Computed values

Within r²SCAN+rVV10, AgYRaS3 (space group C2/m, #12) is found to have a volume of the conventional unit cell (24 atoms) of 607.0 Å³. Within DFT-PBEsol, CdZnFr2Sb2 (space group Amm2, #38) is found to have a cell volume V of 461.4 Å³ and a number of formula units Z of 2. Within DFT (LDA), 2H-Si0.5Ge0.5 is found to have a cell volume of 82.27 Å³, a number of atoms in the cell of 4 and a volume per atom of 20.57 Å³. Within DFT-PBE, Ru2Ni2EuB4 (space group P4_2, #77) is found to have a unit cell volume of 208.8 Å³ and a number of atoms in the cell of 18. demicheleite-(I) (BiSI) was studied in DFT-PBEsol, where its unit cell volume (12 atoms) equals 358.9 Å³. Bi2Te3 (space group R-3m, #166) was studied in rev-vdW-DF2, where its cell volume V (hexagonal axes) equals 521.1 Å³ and its number of formula units Z equals 3. Pd6FeMn (space group P4/mmm, #123) was studied in DFT-PBE, where its volume of the conventional unit cell (8 atoms) equals 118.9 Å³ and its volume per atom equals 14.86 Å³. Zr2AlIn (space group I4/mmm) was studied in HISS, where its volume of the unit cell equals 163.7 Å³ and its number of formula units Z equals 2. Zr2TeSe3 (space group Cm, #8) was studied in DFT-r2SCAN, where its unit-cell volume equals 279.7 Å³ and its number of formula units Z equals 2. Within DFT-HSE06, EuLaZnIn (space group Imm2) is found to have a cell volume (Z = 2) of 240.0 Å³. Within DFT-HSE06, K2Mg2AsBi (space group P4mm, #99) is found to have a unit-cell volume (Z = 1) of 181.5 Å³. Within DFT-r2SCAN, rock-salt YSe (space group Fm-3m, #225) is found to have a conventional cell volume (8 atoms) of 191.0 Å³ and a volume per atom of 23.87 Å³. Within SevenNet-l3i5 (machine-learned potential), Ga2InP3 (space group P6_3mc, #186) is found to have a unit cell volume of 272.9 Å³ and a number of atoms in the cell of 12. SnCu2Br6 (space group R-3, #148) was studied in r²SCAN+D3(BJ), where its unit cell volume (hexagonal axes, 27 atoms) equals 728.9 Å³. Within MS-B86bl, Al3Ir4Hf (space group P4/mmm, #123) is found to have a volume of the unit cell of 115.6 Å³ and a number of formula units Z of 1. Within DFT-HSE06, Pb5SnS6 (space group P4/mmm) is found to have a volume of the conventional unit cell of 315.1 Å³ and a number of formula units Z of 1.